Calculated properties

* Cs<sub>2</sub>ZnSe<sub>2</sub>(010) surface (No. 72): the study of adsorption in HSE06+D4 (starting from r2SCAN+rVV10's structures) H* adsorption energy ΔE<sub>ads</sub> (hybrid DFT, HSE06+D4) 1.78 eV
* MgCd2O3 (Cmc21), (100) surface: the study of adsorption in HSE06+D4 (starting from r2SCAN's structures) (remark: at this coverage) H* adsorption energy ΔE<sub>ads</sub> (hybrid DFT, HSE06+D4) -0.373 eV